According to LDA, Rb2CrCl6 (space group I4/mmm) has an absorption length at 30.4 nm (TDDFT) of 79.5 nm, an absorption length at 58.4 nm (TDDFT) of 8.2 nm, a TD-DFT reflectivity R at λ = 30.4 nm of 0.46 %, a TD-DFT reflectivity R at λ = 58.4 nm of 12.0 % and an absorption length ratio L_abs(30.4 nm)/L_abs(58.4 nm) of 9.7. At the LDA level, W4Cr (space group I4/m) shows an absorption length at 30.4 nm (TDDFT) of 13.9 nm, an absorption length at 58.4 nm (TDDFT) of 5.5 nm, a TD-DFT reflectivity R at λ = 30.4 nm of 0.85 % and a TD-DFT reflectivity R at λ = 58.4 nm of 43.9 %. At the LDA level, Ba2Rh5B4 (space group Fmmm) shows an absorption length at 30.4 nm (TDDFT) of 18.9 nm, an absorption length at 58.4 nm (TDDFT) of 5.3 nm, a TD-DFT reflectivity R at λ = 30.4 nm of 1.16 % and a TD-DFT reflectivity R at λ = 58.4 nm of 18.5 %. At the LDA level, TaRhSi (space group Pnma) shows an absorption length at 30.4 nm (TDDFT) of 9.4 nm, an absorption length at 58.4 nm (TDDFT) of 8.4 nm, a TD-DFT reflectivity R at λ = 30.4 nm of 1.79 % and a TD-DFT reflectivity R at λ = 58.4 nm of 27.5 %.